Computed values

Within r2SCAN meta-GGA, hexagonal MgAgAu6 in #187 is found to have a volume of 17.4 Å³ per atom.

Within r2SCAN+rVV10, monoclinic Y4CP in #15 is found to have a d ln μ/d ln V of the magnetic moment μ of -0.46 and a bulk modulus B of 59.5 GPa.

Within TDDFT on the F centre (PBE0, in an embedded cluster), rorisite (CaClF) in #129 is found to have a band-averaged optical absorption energy of the F centre calculated with TD-DFT of 3.02 eV, a F-centre excitation energy (lowest band component, TD-DFT) of 2.836 eV and a F-centre absorption band splitting by time-dependent density functional theory of 0.56 eV.

rhombohedral MgLa2CrO6 in #148 (biaxially strained by -1.6% in the (0001) plane) was studied in r2SCAN meta-GGA, where its a equals 5.441 Å, its lattice constant c equals 13.44 Å, its calculated density equals 6.505 g cm⁻³, its average nearest-neighbor distance equals 2.014 Å, its shortest O–neighbor distance in the first coordination shell equals 1.902 Å and its first-shell O bond distance (max.) equals 2.006 Å.

orthorhombic PbSnIBr3 in #63 was studied in r2SCAN shifted to the HSE06 gap+SOC, where its n∞ equals 2.34, its electronic dielectric constant equals 5.47, its refractive index at 589 nm equals 2.60, its long-wavelength birefringence equals 0.081, its birefringence at 589 nm equals 0.198 and its photon energy at which the direct absorption coefficient reaches 1 μm⁻¹ equals 2.15 eV.

hexagonal EuSnSi3O9 in #188 was studied in r2SCAN meta-GGA, where its depth of the other spin channel's band edge below the valence band maximum equals 4.32 eV and its spin splitting between the conduction band edges equals 0.11 eV.

tetragonal MgSc2ZrN4 in #121 was studied in r2SCAN+D3(BJ)-ATM (remark: without LO-TO splitting), where its maximum zone-center phonon frequency (no LO-TO splitting) equals 699 cm^-1.

Within v2-sregTM, Mn2B in I4/mcm is found to have a D(E) averaged from about 0.4 eV below to about 0.4 eV above EF of 0.968 states/eV per atom.